Simulation summary

We ran HSE06 hybrid DFT on a slab cut parallel to the (110) plane of ordered W0.5Mo0.5Ge2 (around 9 Å in thickness) and found that its calculated VBM–CBM gap is 0.00 eV.

When cubic Cu4Se3 (Fd-3m, No. 227) is calculated with HSE06 hybrid DFT, the calculated VBM–CBM gap is 0.00 eV.

We ran HISS on monoclinic ZnCdMg2Se2S2 (Cm, No. 8) and found that its calculated VBM–CBM gap is 3.21 eV.

We ran HSE06 hybrid DFT on cubic MnCu3LiS4 (P-43m, No. 215) and found that its calculated VBM–CBM gap is 0.00 eV.

We ran r2SCAN+rVV10 on triclinic C12H12N2O5SZn (P-1, No. 2) and found that its calculated VBM–CBM gap is 2.39 eV.

When orthorhombic Cu4MnHoP3 (Pnma, No. 62) is calculated with HSE06 hybrid DFT (remark: 4f levels left out), the calculated VBM–CBM gap is 0.00 eV.

We ran r2SCAN+rVV10 on Au (Fm-3m) and found that its calculated VBM–CBM gap is 0.00 eV. As measured, Au (Fm-3m) has a band gap of 0 eV (a metal, no gap).

We ran HSE06 hybrid DFT on Rb2NaNbSe4 (Fddd) and found that its calculated VBM–CBM gap is 2.76 eV.

When monoclinic La4Ge2SeS (P2/m, No. 10) is calculated with HSE06 hybrid DFT, the calculated VBM–CBM gap is 0.00 eV.

We ran HSE06 hybrid DFT on tetragonal Rh3Mn2Mg(101) surface (P4/mmm, No. 123) (film thickness 11.4 Å) and found that its calculated VBM–CBM gap is 0.00 eV.

When monoclinic Ti2KBr7 (P21/m, No. 11) is calculated with r2SCAN+U+rVV10, the calculated VBM–CBM gap is 1.84 eV.

When monoclinic C10O10Mn2 (C2/c, No. 15) is calculated with HSE12s, the calculated VBM–CBM gap is 3.81 eV.